Q: What does HSE06 + SOC give for mobile electrons in rhombohedral beta-CuSCN?
A: The thermoelectric power at 300 K and a carrier density of 1e+18 cm⁻³ is -700 uV/K, the thermoelectric power at 300 K and a carrier density of 1e+19 cm⁻³ is -502 uV/K, the thermoelectric power at 300 K and a carrier density of 1e+20 cm⁻³ is -305 uV/K and the thermoelectric power at 300 K and a carrier density of 1e+21 cm⁻³ is -122 uV/K.

Task: estimate the r2SCAN + SOC result for mobile electrons in Ag2AlBS4 in No. 82.
Answer: thermoelectric power at 300 K and a carrier density of 1e+18 cm⁻³ -322 uV/K, thermoelectric power at 300 K and a carrier density of 1e+19 cm⁻³ -145 uV/K and thermoelectric power at 300 K and a carrier density of 1e+20 cm⁻³ -64 uV/K

Q: What does r2SCAN + SOC give for mobile electrons in C8H6Br2HgN4 in No. 14?
A: The thermoelectric power at 300 K and a carrier density of 1e+18 cm⁻³ is -677 uV/K, the thermoelectric power at 300 K and a carrier density of 1e+19 cm⁻³ is -478 uV/K, the thermoelectric power at 300 K and a carrier density of 1e+20 cm⁻³ is -279 uV/K and the thermoelectric power at 300 K and a carrier density of 1e+21 cm⁻³ is -77 uV/K.

Task: estimate the HSE06 + SOC result for mobile electrons in GeAsP in No. 4.
Answer: thermoelectric power at 300 K and a carrier density of 1e+18 cm⁻³ -433 uV/K, thermoelectric power at 300 K and a carrier density of 1e+19 cm⁻³ -244 uV/K, thermoelectric power at 300 K and a carrier density of 1e+20 cm⁻³ -92 uV/K and thermoelectric power at 300 K and a carrier density of 1e+21 cm⁻³ -28 uV/K

Task: estimate the r2SCAN + SOC result for p-type conduction in Cs2Al2O(PO4)2 in No. 2 (remark: The holes are so heavy that they may hop rather than move in bands, which the calculation assumes).
Answer: thermoelectric power at 300 K and a carrier density of 1e+18 cm⁻³ 754 uV/K, thermoelectric power at 300 K and a carrier density of 1e+19 cm⁻³ 556 uV/K, thermoelectric power at 300 K and a carrier density of 1e+20 cm⁻³ 358 uV/K and thermoelectric power at 300 K and a carrier density of 1e+21 cm⁻³ 166 uV/K

Task: estimate the HSE06 + SOC result for mobile electrons in W3MoSe4S4 in No. 156.
Answer: thermoelectric power at 300 K and a carrier density of 1e+18 cm⁻³ -485 uV/K, thermoelectric power at 300 K and a carrier density of 1e+19 cm⁻³ -289 uV/K, thermoelectric power at 300 K and a carrier density of 1e+20 cm⁻³ -110 uV/K and thermoelectric power at 300 K and a carrier density of 1e+21 cm⁻³ -35 uV/K

Task: estimate the r2SCAN + SOC result for mobile electrons in Na2PdSe2 in No. 36 (remark: The undoped crystal's own electrons and holes change the coefficient by 10 μV/K or more up to 10¹⁹ per cm³ at 900 K, and the second set's often at heavier doping and lower temperature too. Those values hang on the gap, and on giving electrons and holes the same relaxation time. r2SCAN usually makes a gap too narrow. HSE06 gives these bands a gap of 1.54 eV).
Answer: thermoelectric power at 300 K and a carrier density of 1e+18 cm⁻³ -576 uV/K, thermoelectric power at 300 K and a carrier density of 1e+19 cm⁻³ -379 uV/K, thermoelectric power at 300 K and a carrier density of 1e+20 cm⁻³ -186 uV/K and thermoelectric power at 300 K and a carrier density of 1e+21 cm⁻³ -50 uV/K

Task: estimate the r2SCAN + SOC result for mobile electrons in AuGa5Te8 in No. 5 (remark: The undoped crystal's own electrons and holes change the coefficient by 10 μV/K or more up to 10¹⁸ per cm³ at 300 K, up to 10¹⁹ at 600 K and up to 10¹⁹ at 900 K, and the second set's often at heavier doping and lower temperature too. Those values hang on the gap, and on giving electrons and holes the same relaxation time. r2SCAN usually makes a gap too narrow. HSE06 gives these bands a gap of 0.44 eV).
Answer: thermoelectric power at 300 K and a carrier density of 1e+18 cm⁻³ -240 uV/K, thermoelectric power at 300 K and a carrier density of 1e+19 cm⁻³ -143 uV/K and thermoelectric power at 300 K and a carrier density of 1e+20 cm⁻³ -56 uV/K

Task: estimate the HSE06 + SOC result for mobile electrons in LaYO2Te in No. 107.
Answer: thermoelectric power at 300 K and a carrier density of 1e+18 cm⁻³ -676 uV/K, thermoelectric power at 300 K and a carrier density of 1e+19 cm⁻³ -478 uV/K, thermoelectric power at 300 K and a carrier density of 1e+20 cm⁻³ -278 uV/K and thermoelectric power at 300 K and a carrier density of 1e+21 cm⁻³ -80 uV/K

Task: estimate the HSE06 + SOC result for mobile electrons in AlNbO4 in No. 60.
Answer: thermoelectric power at 300 K and a carrier density of 1e+18 cm⁻³ -605 uV/K, thermoelectric power at 300 K and a carrier density of 1e+19 cm⁻³ -408 uV/K, thermoelectric power at 300 K and a carrier density of 1e+20 cm⁻³ -218 uV/K and thermoelectric power at 300 K and a carrier density of 1e+21 cm⁻³ -69 uV/K

Q: What does HSE06 + SOC give for holes in Ca4(CN2)N2 in Pnma?
A: The thermoelectric power at 300 K and a carrier density of 1e+18 cm⁻³ is 704 uV/K, the thermoelectric power at 300 K and a carrier density of 1e+19 cm⁻³ is 506 uV/K, the thermoelectric power at 300 K and a carrier density of 1e+20 cm⁻³ is 307 uV/K and the thermoelectric power at 300 K and a carrier density of 1e+21 cm⁻³ is 112 uV/K.

Task: estimate the HSE06 + SOC result for p-type conduction in Rb3BAs2 in No. 15.
Answer: thermoelectric power at 300 K and a carrier density of 1e+18 cm⁻³ 578 uV/K, thermoelectric power at 300 K and a carrier density of 1e+19 cm⁻³ 382 uV/K, thermoelectric power at 300 K and a carrier density of 1e+20 cm⁻³ 197 uV/K and thermoelectric power at 300 K and a carrier density of 1e+21 cm⁻³ 68 uV/K

Task: estimate the r2SCAN + SOC result for holes in LaPtSbO6 in P312 (remark: The holes are so heavy that they may hop rather than move in bands, which the calculation assumes).
Answer: thermoelectric power at 300 K and a carrier density of 1e+18 cm⁻³ 782 uV/K, thermoelectric power at 300 K and a carrier density of 1e+19 cm⁻³ 584 uV/K, thermoelectric power at 300 K and a carrier density of 1e+20 cm⁻³ 386 uV/K and thermoelectric power at 300 K and a carrier density of 1e+21 cm⁻³ 197 uV/K

Q: What does HSE06 + SOC give for mobile electrons in Hg5Se4S in No. 160?
A: The thermoelectric power at 300 K and a carrier density of 1e+18 cm⁻³ is -85 uV/K and the thermoelectric power at 300 K and a carrier density of 1e+19 cm⁻³ is -45 uV/K.

Q: What does r2SCAN + SOC give for p-type conduction in NaYO2 in No. 15?
A: The thermoelectric power at 300 K and a carrier density of 1e+18 cm⁻³ is 734 uV/K, the thermoelectric power at 300 K and a carrier density of 1e+19 cm⁻³ is 536 uV/K, the thermoelectric power at 300 K and a carrier density of 1e+20 cm⁻³ is 343 uV/K and the thermoelectric power at 300 K and a carrier density of 1e+21 cm⁻³ is 173 uV/K.

Q: What does r2SCAN + SOC give for electrons in Na2HPO4 in P21/c?
A: The thermoelectric power at 300 K and a carrier density of 1e+18 cm⁻³ is -406 uV/K, the thermoelectric power at 300 K and a carrier density of 1e+19 cm⁻³ is -215 uV/K and the thermoelectric power at 300 K and a carrier density of 1e+20 cm⁻³ is -69 uV/K.

Q: What does r2SCAN + SOC give for mobile electrons in LaOBr in No. 129?
A: The thermoelectric power at 300 K and a carrier density of 1e+18 cm⁻³ is -480 uV/K, the thermoelectric power at 300 K and a carrier density of 1e+19 cm⁻³ is -285 uV/K, the thermoelectric power at 300 K and a carrier density of 1e+20 cm⁻³ is -115 uV/K and the thermoelectric power at 300 K and a carrier density of 1e+21 cm⁻³ is -24 uV/K.

Task: estimate the r2SCAN + SOC result for mobile electrons in Rb3(CO3)F in No. 167.
Answer: thermoelectric power at 300 K and a carrier density of 1e+18 cm⁻³ -410 uV/K, thermoelectric power at 300 K and a carrier density of 1e+19 cm⁻³ -218 uV/K and thermoelectric power at 300 K and a carrier density of 1e+20 cm⁻³ -71 uV/K

Task: estimate the r2SCAN + SOC result for p-type conduction in BaGa2Te4 in No. 66 (remark: The undoped crystal's own electrons and holes change the coefficient by 10 μV/K or more up to 10¹⁸ per cm³ at 600 K and up to 10¹⁹ at 900 K, and the second set's often at heavier doping and lower temperature too. Those values, of which some even have their sign reversed, hang on the gap, and on giving electrons and holes the same relaxation time. r2SCAN usually makes a gap too narrow. HSE06 gives these bands a gap of 0.95 eV).
Answer: thermoelectric power at 300 K and a carrier density of 1e+18 cm⁻³ 536 uV/K, thermoelectric power at 300 K and a carrier density of 1e+19 cm⁻³ 340 uV/K, thermoelectric power at 300 K and a carrier density of 1e+20 cm⁻³ 159 uV/K and thermoelectric power at 300 K and a carrier density of 1e+21 cm⁻³ 44 uV/K

Task: estimate the r2SCAN + SOC result for mobile electrons in InBr3 in No. 12.
Answer: thermoelectric power at 300 K and a carrier density of 1e+18 cm⁻³ -445 uV/K, thermoelectric power at 300 K and a carrier density of 1e+19 cm⁻³ -266 uV/K, thermoelectric power at 300 K and a carrier density of 1e+20 cm⁻³ -152 uV/K and thermoelectric power at 300 K and a carrier density of 1e+21 cm⁻³ -57 uV/K

Q: What does r2SCAN + SOC give for p-type conduction in SrNb4O11 in No. 182?
A: The thermoelectric power at 300 K and a carrier density of 1e+18 cm⁻³ is 643 uV/K, the thermoelectric power at 300 K and a carrier density of 1e+19 cm⁻³ is 447 uV/K, the thermoelectric power at 300 K and a carrier density of 1e+20 cm⁻³ is 270 uV/K and the thermoelectric power at 300 K and a carrier density of 1e+21 cm⁻³ is 146 uV/K.

Task: estimate the r2SCAN + SOC result for mobile electrons in Bi2Se3 in No. 11 (remark: The undoped crystal's own electrons and holes change the coefficient by 10 μV/K or more up to 10¹⁸ per cm³ at 600 K and up to 10¹⁹ at 900 K, and the second set's often at heavier doping and lower temperature too. Those values hang on the gap, and on giving electrons and holes the same relaxation time. r2SCAN usually makes a gap too narrow. HSE06 gives these bands a gap of 0.62 eV).
Answer: thermoelectric power at 300 K and a carrier density of 1e+18 cm⁻³ -312 uV/K, thermoelectric power at 300 K and a carrier density of 1e+19 cm⁻³ -165 uV/K and thermoelectric power at 300 K and a carrier density of 1e+20 cm⁻³ -100 uV/K

Task: estimate the HSE06 + SOC result for mobile electrons in RbSr4(BO3)3 in No. 40.
Answer: thermoelectric power at 300 K and a carrier density of 1e+18 cm⁻³ -395 uV/K, thermoelectric power at 300 K and a carrier density of 1e+19 cm⁻³ -206 uV/K and thermoelectric power at 300 K and a carrier density of 1e+20 cm⁻³ -65 uV/K

Task: estimate the r2SCAN + SOC result for holes in MgOs3B4 in Cmcm (remark: The undoped crystal's own electrons and holes change the coefficient by 10 μV/K or more up to 10²¹ per cm³ at 300 K, up to 10²¹ at 600 K and up to 10²¹ at 900 K, and the second set's often at heavier doping and lower temperature too. Those values, of which some even have their sign reversed, hang on the overlap, and on giving electrons and holes the same relaxation time. r2SCAN can close a real gap. HSE06 gives these bands no gap).
Answer: thermoelectric power at 300 K and a carrier density of 1e+18 cm⁻³ 1 uV/K and thermoelectric power at 300 K and a carrier density of 1e+19 cm⁻³ 1 uV/K

Q: What does HSE06 + SOC give for mobile electrons in cubic LaGaO3?
A: The thermoelectric power at 300 K and a carrier density of 1e+18 cm⁻³ is -460 uV/K, the thermoelectric power at 300 K and a carrier density of 1e+19 cm⁻³ is -266 uV/K, the thermoelectric power at 300 K and a carrier density of 1e+20 cm⁻³ is -99 uV/K and the thermoelectric power at 300 K and a carrier density of 1e+21 cm⁻³ is -17 uV/K.

Task: estimate the HSE06 + SOC result for p-type conduction in NaTaN2 in No. 166.
Answer: thermoelectric power at 300 K and a carrier density of 1e+18 cm⁻³ 479 uV/K, thermoelectric power at 300 K and a carrier density of 1e+19 cm⁻³ 284 uV/K, thermoelectric power at 300 K and a carrier density of 1e+20 cm⁻³ 112 uV/K and thermoelectric power at 300 K and a carrier density of 1e+21 cm⁻³ 59 uV/K

Task: estimate the r2SCAN + SOC result for electrons in Na2HPO4·H2O in P-1.
Answer: thermoelectric power at 300 K and a carrier density of 1e+18 cm⁻³ -406 uV/K, thermoelectric power at 300 K and a carrier density of 1e+19 cm⁻³ -215 uV/K and thermoelectric power at 300 K and a carrier density of 1e+20 cm⁻³ -69 uV/K

Task: estimate the r2SCAN + SOC result for electrons in TaPtAl in F-43m (remark: The undoped crystal's own electrons and holes change the coefficient by 10 μV/K or more up to 10¹⁹ per cm³ at 900 K, and the second set's often at heavier doping and lower temperature too. Those values hang on the gap, and on giving electrons and holes the same relaxation time. HSE06 gives these bands a gap of 1.12 eV).
Answer: thermoelectric power at 300 K and a carrier density of 1e+18 cm⁻³ -415 uV/K, thermoelectric power at 300 K and a carrier density of 1e+19 cm⁻³ -224 uV/K, thermoelectric power at 300 K and a carrier density of 1e+20 cm⁻³ -78 uV/K and thermoelectric power at 300 K and a carrier density of 1e+21 cm⁻³ -23 uV/K

Q: What does HSE06 + SOC give for mobile electrons in BiTaO4 in No. 88?
A: The thermoelectric power at 300 K and a carrier density of 1e+18 cm⁻³ is -742 uV/K, the thermoelectric power at 300 K and a carrier density of 1e+19 cm⁻³ is -544 uV/K, the thermoelectric power at 300 K and a carrier density of 1e+20 cm⁻³ is -347 uV/K and the thermoelectric power at 300 K and a carrier density of 1e+21 cm⁻³ is -159 uV/K.

Q: What does r2SCAN + SOC give for mobile electrons in Cd(OH)Cl in No. 186?
A: The thermoelectric power at 300 K and a carrier density of 1e+18 cm⁻³ is -350 uV/K, the thermoelectric power at 300 K and a carrier density of 1e+19 cm⁻³ is -166 uV/K and the thermoelectric power at 300 K and a carrier density of 1e+20 cm⁻³ is -45 uV/K.

Task: estimate the HSE06 + SOC result for p-type conduction in Y2TiMoO8 in No. 82.
Answer: thermoelectric power at 300 K and a carrier density of 1e+18 cm⁻³ 759 uV/K, thermoelectric power at 300 K and a carrier density of 1e+19 cm⁻³ 561 uV/K, thermoelectric power at 300 K and a carrier density of 1e+20 cm⁻³ 364 uV/K and thermoelectric power at 300 K and a carrier density of 1e+21 cm⁻³ 180 uV/K

Q: What does r2SCAN + SOC give for p-type conduction in ZrSi2O6 in No. 15?
A: The thermoelectric power at 300 K and a carrier density of 1e+18 cm⁻³ is 727 uV/K, the thermoelectric power at 300 K and a carrier density of 1e+19 cm⁻³ is 529 uV/K, the thermoelectric power at 300 K and a carrier density of 1e+20 cm⁻³ is 332 uV/K and the thermoelectric power at 300 K and a carrier density of 1e+21 cm⁻³ is 149 uV/K.